Formula & Space group & Case & Theory & Remark & Result \\
\hline
D022 NbPd$_3$ & I4/mmm & under +3.6% shear between [110] and [001] & revTPSS & - & density of states within about 0.2 eV of the Fermi level 0.465 states/eV per atom; mean Fermi velocity 4.554 10⁵ m/s \\
tetragonal Zr$_2$N(001) surface & I4$_1$/amd & 4.8 Å slab & r²SCAN+SOC & - & work function 2.90 eV \\
orthorhombic Cu$_4$Se$_3$Br & Pmn2$_1$ & - & r2SCAN & - & mean Bader charge (Cu) 0.52 e; mean Bader charge (Se) -0.53 e; mean Bader charge (Br) -0.50 e \\
hexagonal K$_4$Pt$_3$Bi$_2$ & P$\bar{6}$2m & - & r2SCAN & - & volume 26.8 Å³/atom \\
NbNi6Te2 & I4mm & - & r2SCAN & - & resistivity times mean free path along worst axis 40.8 ×10⁻¹⁶ Ω m² \\
monoclinic Be$_2$Si$_2$AsP$_3$ & C2 & - & r2SCAN & - & net magnetic moment 0.00 μB/atom \\
rhombohedral Sc$_4$Ag$_2$CuAl(11$\bar{2}$0) surface & R$\bar{3}$m & 9.5 Å slab & PBEsol & - & surface energy 1.31 J/m2 \\
triclinic CrSbO$_2$F$_6$ & P$\bar{1}$ & - & HSE06 & - & sizes of the largest moments within atomic spheres (Cr) 0.82 μB \\
hexagonal V$_4$GaPN$_2$ & P$\bar{6}$m2 & - & r2SCAN & - & states at the Fermi level per eV per atom of its element (V 3d) 1.10; states at the Fermi level per eV per atom of its element (Ga 4s) 0.040; states at the Fermi level per eV per atom of its element (Ga 4p) 0.12; states at the Fermi level per eV per atom of its element (P 3p) 0.079; states at the Fermi level per eV per atom of its element (N 2p) 0.077 \\
hexagonal Ba(BF$_4$)(PF$_6$) & P$\bar{6}$2m & - & r2SCAN & - & density 3.18 g/cm³ \\
monoclinic Ag$_2$CdGeSeTe$_3$ & Cm & - & PBEsol & - & lowest optical phonon at the zone centre (negative if imaginary) 26.89 cm⁻¹ \\
rhombohedral CsRb$_2$Au$_3$Sb$_2$ & R$\bar{3}$m & - & HSE06 & - & computed smallest direct gap 1.685 eV; median energy of the optical transitions 3.777 eV \\
La2NiPd3Ga2 & P3m1 & - & r2SCAN & - & width of hyperbolic range 0.00 eV; mean interband ε2 from 800 to 2500 nm 27 \\
triclinic K$_2$AgPbF$_8$ & P$\bar{1}$ & - & r2SCAN & - & hole mass (at 7° from [1−10]) 7.4 m_e; hole mass (at 15° from the normal to the ab plane) 37 m_e \\
rhombohedral Na$_4$InPu$_3$S$_8$ & R$\bar{3}$m & - & r2SCAN & - & volume 23.2 Å³/atom \\
monoclinic Ba$_2$Y$_2$O$_5$ & C2/m & v$_{O}$, 2a site at (0, 0, 0) & r²SCAN with HSE06 band edges & further charges may be stable & zero phonon line (hole capture at charge +1) 2.77 eV; mean phonon energy (hole capture at charge +1) 42 meV \\
Mg2Cd3STe4 & Cm & (010) surface, 9.0 Å film & r2SCAN & - & surface ionization energy 5.85 eV \\
Pd2CuGe & Cmcm & - & r2SCAN & - & states at the Fermi level 0.49 per eV per atom \\
beta-Ga$_2$O$_3$ & C2/m & Mg$_{Ga}$-S$_{O}$ & r2SCAN & - & binding energy (positive if they attract) (Mg_Ga(-1) + S_O(+2) → Mg_Ga–S_O(+1)) 0.87 eV; binding energy (positive if they attract) (Mg_Ga(-1) + S_O(0) → Mg_Ga–S_O(-1)) -0.09 eV \\
tetragonal Ni$_5$InAl$_4$ & P4/mmm & - & r2SCAN & - & unscreened plasma energy of free electrons 6.63 eV; least unscreened plasma energy over polarisations 5.88 eV; lowest plasmon 17.18 eV; sunlight absorbed by an opaque piece 39 %; daylight through a 10 nm film 35 %; width of hyperbolic range 0.00 eV \\
tetragonal SrPdAuGe$_2$ & I$\bar{4}$m2 & - & r2SCAN & - & electrons per atom (filled shells, Pd 4d) 9.4; band centre from the Fermi level (filled shells, Pd 4d) -3.10 eV; electrons per atom (filled shells, Au 5d) 9.6; band centre from the Fermi level (filled shells, Au 5d) -5.18 eV; electrons per atom (filled shells, Ge 4s) 1.6; band centre from the Fermi level (filled shells, Ge 4s) -8.77 eV \\
P63/mmc BN(0001) on Fm-3m GeTe(100), fit 3 & - & - & r²SCAN+rVV10 & - & work of separation 0.258 J/m²; shortest distance across 3.41 Å; interface dipole -0.187 eV \\
monoclinic Fe$_4$OF$_6$ & C2/c & - & r²SCAN+U & - & computed least direct gap 2.41 eV \\
trigonal NaScPuBr$_6$ & P$\bar{3}$1c & - & r²SCAN+U & - & quadrupole coupling size (Sc) 8.14 MHz; highest NQR line (Sc) 1.70 MHz; field gradient Vzz (Br) -12.8 ×10²¹ V/m²; field gradient's asymmetry (Br) 0.58; quadrupole coupling size (Br) 95.6 MHz; highest NQR line (Br) 50.4 MHz \\